Simulation summary

| formula | symmetry | case | method | remark | result |
|---|---|---|---|---|---|
| La6CoRu | R-3 | - | r2SCAN | metallic, and in good metals electrons carry most of the heat | bulk-to-shear modulus ratio 2.69; longitudinal sound velocity 2.85 km s⁻¹; shear sound velocity 1.42 km s⁻¹; average elastic wave velocity vm 1.59 km s⁻¹; Debye temperature (ΘD) 147 K; minimum lattice contribution to the thermal conductivity 0.30 W m⁻¹ K⁻¹ |
| MnGaMoO6 | P42nm | - | r2SCAN+U | - | Curie temperature (Tc) 125 K; magnetic ordering temperature in the mean-field approximation 253 K; asymptotic Curie temperature 156 K; bandwidth of the spin-wave dispersion 188 meV; spin wave stiffness D 87 meV Å²; exchange stiffness 1.5 pJ/m |
| Pt2AgAuGa4 | Pm | biaxial ε∥ = +2%, (010) plane | r2SCAN | - | mean atomic volume 17 Å³/atom |
| CaMnF6 | R-3m | on the lattice of SrMnF6 | r2SCAN+rVV10 | - | largest atomic spin magnetic moment 2.577 μ_B |
| InB4O7 | Pmn21 | - | r2SCAN and HSE06 | - | maximum polar-mode LO frequency ωLO 1320 1/cm |
| TiRh3Zn2 | Cmmm | - | r2SCAN | - | elastic stiffness constant C44 99.8 GPa; elastic stiffness constant C55 99.9 GPa; elastic stiffness constant C66 63.7 GPa |
| melt-quenched amorphous aluminum hafnium zirconium oxide (Hf/(Al+Hf+Zr) = 0.32, Zr/(Al+Hf+Zr) = 0.14) | - | - | r2SCAN+rVV10 | a learned potential made the glass; this method failed its lab check; its conductivities tend to be low | 600 K thermal conductivity by the Allen-Feldman (AF) method 1.18 W m⁻¹ K⁻¹ |
| Nb4Co3Ni3Ga2 | Pm | - | AM05 | doubtful: it includes the strain energy of another functional's geometry | ΔHf -0.3 eV atom⁻¹ |
| Fe2GaVO6 | R3 | - | r2SCAN+U | - | largest atomic magnetic moment 3.93 μ_B; magnetization 0.23 T; energy of the lowest non-ferromagnetic order relative to the ferromagnetic state -162 meV per magnetic atom |
| B2 PdAl | Pm-3m | +1.2% biaxial strain in the (001) plane | HISS | doubtful: the k-mesh, or the interpolation on it, may be too coarse; without LO-TO splitting | maximum zone-center phonon frequency (no LO-TO splitting) 227 1/cm |
| ScBC | Cmcm | compare: mixture | RPBE against the same mixture relaxed again | - | E_RPBE(compound) − E_RPBE(competing-phase mixture) 103 meV per atom |
| PtInF6 | P-1 | - | r2SCAN | - | mean Bader charge on platinum atoms 1.73 e; mean Bader charge on indium atoms 2.22 e; mean Bader charge on fluorine atoms -0.66 e |
| C33H34BLiN2O6 | P1 | - | r2SCAN+rVV10 | - | main component Vzz of the EFG tensor at Li -0.065 ×10²¹ V/m²; quadrupole asymmetry parameter for lithium 0.83; abs(CQ) for Li 0.063 MHz; frequency of the uppermost Li NQR line 0.035 MHz; main component Vzz of the EFG tensor at B -1.36 ×10²¹ V/m²; quadrupole asymmetry parameter for boron 0.34 |
| La2Sc2Ge2C | I4/mmm | - | r2SCAN | - | 5d-projected electron count per La site in the occupied bands 2.0; 4f-projected electron count per La site in the occupied bands 0.2; centre of gravity of the occupied La 4f states with respect to the Fermi energy -1.61 eV; 3d-projected electron count per Sc site in the occupied bands 1.7; 4s-projected electron count per Ge site in the occupied bands 1.4; centre of gravity of the occupied Ge 4s states with respect to the Fermi energy -8.01 eV |
| Li2CuVS4 | I-42m | - | r2SCAN | - | bulk modulus B 47 GPa |
| TaIrSi | Pnma | (210) surface, ending in Si over Ta | r2SCAN | - | γ_surf 2.5 J m⁻² |
| ordered Hf0.5Zr0.5Au3 | Pmm2 | - | r2SCAN | - | CIELAB lightness L* 76; a* -1; CIELAB b* 6; colour coordinate C* (CIELAB) 6 |
| tin thiohypodiphosphate (Sn2P2S6) | P21/c | (011)-oriented surface, outermost layer SnS, subsurface 2 S | r2SCAN | - | outward relaxation of surface Sn atoms relative to the slab center -0.54 Å; outward relaxation of surface S atoms relative to the slab center -0.01 Å |
| K3MoO3(PO4) | C2/m | calculated at 300 K | r2SCAN | - | κL along a 0.86 W m⁻¹ K⁻¹; κ_lat (b axis) 0.75 W m⁻¹ K⁻¹; c-axis lattice thermal conductivity 0.84 W m⁻¹ K⁻¹ |
| Sr3In2P4 | Pnnm | In-on-Sr antisite (InSr), under growth conditions most conducive to the defect, on the 2a site at (0, 0, 0) | r2SCAN+rVV10 with HSE06 band edges | - | defect formation energy of the +1 charge state for EF at the valence band edge 0.41 eV; defect formation energy of the -1 charge state for EF at the valence band edge 2.54 eV |
| cubic Laves phase YRh2(111) surface | - | - | r2SCAN | - | γ_surf 1.9 J m⁻² |
| TaPd2Au | Pmmm | - | r2SCAN | - | imaginary part of the dielectric constant due to interband transitions at 0.5 eV 43; imaginary part of the dielectric constant due to interband transitions at 0.75 eV 32; imaginary part of the dielectric constant due to interband transitions at 1 eV 28; imaginary part of the dielectric constant due to interband transitions at 1.25 eV 20; imaginary part of the dielectric constant due to interband transitions at 1.5 eV 20; imaginary part of the dielectric constant due to interband transitions at 2 eV 21 |
| BaHI | P4/nmm | holes | r2SCAN+SOC | - | maximum S²σ/τ at 300 K for abs(S) ≥ 100 μV/K 3.4 ×10¹⁰ W/(m K² s); maximum S²σ/τ at 600 K for abs(S) ≥ 100 μV/K 15 ×10¹⁰ W/(m K² s) |
| NbRuRhPt | Pmmm | - | r2SCAN | - | ΔHf -0.6 eV atom⁻¹ |
| Dy2NiSn6(110) surface | Cmmm | outermost layer Sn, subsurface Dy | r2SCAN | - | outward relaxation of surface Sn atoms relative to the slab center -0.06 Å |
| Sn2GeF8 | C2/m | - | r2SCAN+rVV10 | - | main component Vzz of the EFG tensor at Sn -23.4 ×10²¹ V/m²; quadrupole asymmetry parameter for tin 0.20; main component Vzz of the EFG tensor at Ge -1.72 ×10²¹ V/m²; quadrupole asymmetry parameter for germanium 0.18; abs(CQ) for Ge 8.15 MHz; frequency of the uppermost Ge NQR line 1.35 MHz |
| bct In(101)/cubic CuI(110) | - | - | r2SCAN+rVV10 | - | shortest interatomic distance across the interface 2.62 Å; interface dipole (ID) -0.962 eV |
| Sr3SmRhO6 | R-3c | - | r2SCAN | without LO-TO splitting | maximum zone-center phonon frequency (no LO-TO splitting) 567 1/cm |
| SrCaAu2 | Fm-3m | - | r2SCAN | - | density ρ 8.456 g cm⁻³; average nearest-neighbor distance 3.216 Å; a-axis lattice constant 7.427 Å; avg. NN distance at the Au site (8 neighbors) 3.216 Å |
| YbCo2Si2 | I4/mmm | - | r2SCAN | - | Yb 5d projected DOS at the Fermi level (states/eV per Yb atom) 0.34; Yb 4f projected DOS at the Fermi level (states/eV per Yb atom) 2.36; Co 3d projected DOS at the Fermi level (states/eV per Co atom) 0.42; Si 3p projected DOS at the Fermi level (states/eV per Si atom) 0.15 |
| Sc5SiTe5 | C2/m | - | the bands' velocities (r2SCAN, with PBEsol's spin-orbit correction) | - | ħω_p (r²SCAN) 2.51 eV |
| CsTmP4O12·6H2O | C2/c | - | r2SCAN | 4f levels left out | E_hull 29 meV per atom; density ρ 3.05 g cm⁻³ |